DFT results

1. AlB2-type YB2 (P6/mmm): PET-MAD-S 1.6 (machine-learned potential) lowest optical phonon frequency at Γ (imaginary shown as negative) 323.0 cm^-1
2. NbTaVC3 (I4mm): MACE-MPA-0 (machine-learned potential) lowest optical phonon frequency at Γ (imaginary shown as negative) 126.5 cm^-1
3. Al2GaP3 (I-4m2): PBEsol lowest optical phonon frequency at Γ (imaginary shown as negative) 107.1 cm^-1, average κL at 300 K 39.30 W/m·K, lattice thermal conductivity perpendicular to the c axis at 300 K 43.84 W/m·K, direction-averaged lattice contribution to the thermal conductivity at 300 K with every element isotopically pure 40.10 W/m·K
4. Al3CuAg (P3m1): SevenNet-l3i5 (machine-learned potential) lowest optical phonon frequency at Γ (imaginary shown as negative) 78.43 cm^-1